DFT results

Compound  Symmetry  Theory  Hole density of states mass [m_e]  Effective density of valence states at 300 K [per cm³]  Distance to the next valence band [eV]
SbNSe  P21/c, No. 14  r²SCAN+rVV10  3.6  1.7e+20  0.00